Crystal, Symmetry, System, Method, Remark, Result
aragonite-type BaCO3, -, "S atom occupying an O lattice site (S_{O}), 4c site (0.09, 0.25, 0.6)", hybrid DFT (HSE06), -, charge-state transition level (0/+) referenced to the VBM 0.64 eV; charge-state transition level (0/+) under the CBM 5.63 eV
TiSn7O16, Immm, "O vacancy, site 8l at 0 0.19 0.12", DD-RSH-CAM, further charges may be stable, charge-state transition level (0/2+) referenced to the VBM 3.58 eV; charge-state transition level (0/2+) under the CBM 0.99 eV
SrP2, P21/c, interstitial H, hybrid DFT (HSE06), -, charge-state transition level (−/+) referenced to the VBM 0.91 eV; charge-state transition level (−/+) under the CBM 0.54 eV
cubic HfV2O7, "Pa-3, No. 205", Al atom occupying a Hf lattice site (Al_{Hf}), r2SCAN with HSE06 band edges, further charges may be stable, charge-state transition level (−/0) referenced to the VBM 1.11 eV; charge-state transition level (−/0) under the CBM 3.03 eV
GeSiS4, "I-4, No. 82", S vacancy (V_{S}), hybrid DFT (HSE06), -, charge-state transition level (0/2+) referenced to the VBM 1.09 eV; charge-state transition level (0/2+) under the CBM 2.49 eV; charge-state transition level (−/0) referenced to the VBM 2.88 eV; charge-state transition level (−/0) under the CBM 0.70 eV; charge-state transition level (2−/−) referenced to the VBM 3.16 eV; charge-state transition level (2−/−) under the CBM 0.42 eV
C, "Fd-3m, No. 227", complex formed by an As substitutional and a C self-interstitial (As_{C}–C_{i}), DFT (r2SCAN), -, charge-state transition level (+/2+) referenced to the VBM -0.40 eV; charge-state transition level (0/+) referenced to the VBM 0.93 eV; charge-state transition level (−/0) referenced to the VBM 3.72 eV
HfSiO4, "I41/amd, No. 141", complex formed by a F atom occupying an O lattice site and an Y atom occupying a Hf lattice site (F_{O}–Y_{Hf}), hybrid DFT (HSE06), the host may rearrange around F_O–Y_Hf(-2), charge-state transition level (2−/0) referenced to the VBM 5.84 eV; charge-state transition level (2−/0) under the CBM 1.40 eV
Sc4In2O9, "P-3c1, No. 165", H interstitial defect (H_{i}), r2SCAN with HSE06 band edges, -, charge-state transition level (−/+) referenced to the VBM 3.98 eV; charge-state transition level (−/+) under the CBM 1.45 eV
β-Si3N4, P63/m, C on N's site next to Ti on Si's site, hybrid DFT (HSE06), -, charge-state transition level (0/+) referenced to the VBM 1.25 eV; charge-state transition level (0/+) under the CBM 4.53 eV; charge-state transition level (−/0) referenced to the VBM 1.62 eV; charge-state transition level (−/0) under the CBM 4.16 eV; charge-state transition level (2−/−) referenced to the VBM 4.83 eV; charge-state transition level (2−/−) under the CBM 0.95 eV
clinoenstatite-type MgGeO3, -, "Fe atom occupying a Mg lattice site (Fe_{Mg}), site multiplicity 4, Wyckoff letter e, coordinates 0 0.09 0.25", hybrid DFT (HSE06), -, charge-state transition level (0/+) referenced to the VBM 2.63 eV; charge-state transition level (0/+) under the CBM 1.96 eV
C9H10N4S2, P-1, "H vacancy, site 2i at 0.13 0.06 0.0", DD-RSH-CAM, -, charge-state transition level (0/+) referenced to the VBM 0.98 eV; charge-state transition level (0/+) under the CBM 4.91 eV; charge-state transition level (−/0) referenced to the VBM 4.25 eV; charge-state transition level (−/0) under the CBM 1.64 eV
Cd3O2S, "Cc, No. 9", "In atom occupying a Cd lattice site (In_{Cd}), crystallographic site 4a located at 0, 0.08, 0", hybrid DFT (HSE06), further charges may be stable, charge-state transition level (0/+) referenced to the VBM 1.13 eV; charge-state transition level (0/+) under the CBM 0.01 eV
rock-salt BaSe, Fm-3m, La on Ba's site, r2SCAN+rVV10 with HSE06 band edges, -, charge-state transition level (0/+) referenced to the VBM 2.77 eV; charge-state transition level (0/+) under the CBM 0.04 eV
K8At5Br3, "R-3m, No. 166", O atom occupying a Br lattice site (O_{Br}), r2SCAN+rVV10 with HSE06 band edges, -, charge-state transition level (0/+) referenced to the VBM 0.81 eV; charge-state transition level (0/+) under the CBM 3.21 eV; charge-state transition level (−/0) referenced to the VBM 1.72 eV; charge-state transition level (−/0) under the CBM 2.29 eV
Ge3TeSe2, P3m1, interstitial Se, r2SCAN+rVV10 with HSE06 band edges, further charges may be stable, charge-state transition level (2−/0) referenced to the VBM 0.55 eV; charge-state transition level (2−/0) under the CBM 0.15 eV
Pb4ZrTi3O12, "I4mm, No. 107", Tl atom occupying a Pb lattice site (Tl_{Pb}), DD-RSH-CAM, -, charge-state transition level (−/+) referenced to the VBM 1.06 eV; charge-state transition level (−/+) under the CBM 2.85 eV
CdAlAsSe, R3m, Li on Cd's site, r2SCAN+rVV10 with HSE06 band edges, further charges may be stable, charge-state transition level (−/0) referenced to the VBM 0.46 eV; charge-state transition level (−/0) under the CBM 1.55 eV
CdZnTe2, P-4m2, Li on Zn's site, r2SCAN+rVV10 with HSE06 band edges, -, charge-state transition level (−/0) referenced to the VBM 0.06 eV; charge-state transition level (−/0) under the CBM 1.76 eV
NaRhZrO4, "Imma, No. 74", Na-on-Rh antisite defect (Na_{Rh}), r2SCAN with HSE06 band edges, further charges may be stable, charge-state transition level (2−/−) referenced to the VBM 0.88 eV; charge-state transition level (2−/−) under the CBM 2.20 eV
ilmenite-type TiSnO3, -, Ti vacancy (V_{Ti}), hybrid DFT (HSE06), further charges may be stable, charge-state transition level (−/0) referenced to the VBM 0.01 eV; charge-state transition level (−/0) under the CBM 1.88 eV; charge-state transition level (2−/−) referenced to the VBM 0.06 eV; charge-state transition level (2−/−) under the CBM 1.83 eV; charge-state transition level (3−/2−) referenced to the VBM 0.13 eV; charge-state transition level (3−/2−) under the CBM 1.76 eV
LiScO2, "I41/amd, No. 141", Li-on-Sc antisite defect (Li_{Sc}), r2SCAN with HSE06 band edges, -, charge-state transition level (2−/−) referenced to the VBM 1.33 eV; charge-state transition level (2−/−) under the CBM 4.43 eV
KAuSe, "Cmcm, No. 63", Br atom occupying a Se lattice site (Br_{Se}), DD-RSH-CAM, -, charge-state transition level (−/+) referenced to the VBM 1.87 eV; charge-state transition level (−/+) under the CBM 1.62 eV
Ba3W2O9, R-3c, Ta on W's site, r2SCAN with HSE06 band edges, -, charge-state transition level (−/0) referenced to the VBM 1.25 eV; charge-state transition level (−/0) under the CBM 3.76 eV
LaBiO4, C2/c, Bi on La's site, hybrid DFT (HSE06), further charges may be stable, charge-state transition level (+/2+) referenced to the VBM 0.79 eV; charge-state transition level (+/2+) under the CBM 1.66 eV; charge-state transition level (0/+) referenced to the VBM 0.88 eV; charge-state transition level (0/+) under the CBM 1.57 eV
MgCoBO4, "Pnma, No. 62", "F atom occupying an O lattice site (F_{O}), 8d site (0.15, 0.54, 0.28)", r2SCAN with HSE06 band edges, -, charge-state transition level (0/+) referenced to the VBM 2.90 eV; charge-state transition level (0/+) under the CBM 1.50 eV
CdZn3O4, "Pmn21, No. 31", Zn self-interstitial (Zn_{i}), hybrid DFT (HSE06), further charges may be stable, charge-state transition level (+/2+) referenced to the VBM 1.89 eV; charge-state transition level (+/2+) under the CBM 0.09 eV; charge-state transition level (0/+) referenced to the VBM 1.96 eV; charge-state transition level (0/+) under the CBM 0.02 eV
Zn3TeS2, "Cc, No. 9", "Ni atom occupying a Zn lattice site (Ni_{Zn}), crystallographic site 4a located at 0.04, 0.4, 0.03", r2SCAN with HSE06 band edges, -, charge-state transition level (0/+) referenced to the VBM 0.14 eV; charge-state transition level (0/+) under the CBM 2.43 eV; charge-state transition level (−/0) referenced to the VBM 1.70 eV; charge-state transition level (−/0) under the CBM 0.88 eV
InAlSb2, "R3m, No. 160", "O atom occupying a Sb lattice site (O_{Sb}), crystallographic site 3a located at 0, 0, 0.62", r2SCAN+rVV10 with HSE06 band edges, -, charge-state transition level (−/+) referenced to the VBM 0.24 eV; charge-state transition level (−/+) under the CBM 0.92 eV
Ag2MgGeO4, "I-4, No. 82", N atom occupying an O lattice site (N_{O}), hybrid DFT (HSE06), -, charge-state transition level (−/0) referenced to the VBM 1.72 eV; charge-state transition level (−/0) under the CBM 0.26 eV
Sr2AlNbO6, Fm-3m, W on Nb's site, hybrid DFT (HSE06), further charges may be stable, charge-state transition level (0/+) referenced to the VBM 3.47 eV; charge-state transition level (0/+) under the CBM 1.04 eV; charge-state transition level (−/0) referenced to the VBM 4.05 eV; charge-state transition level (−/0) under the CBM 0.47 eV
B3 AlAs, -, complex formed by a Be atom occupying an Al lattice site and a C atom occupying an As lattice site (Be_{Al}–C_{As}), DFT (r2SCAN), -, charge-state transition level (2−/−) referenced to the VBM 0.32 eV
Y3BiO7, P-1, interstitial Bi, hybrid DFT (HSE06), -, charge-state transition level (+/3+) referenced to the VBM 1.40 eV; charge-state transition level (+/3+) under the CBM 1.65 eV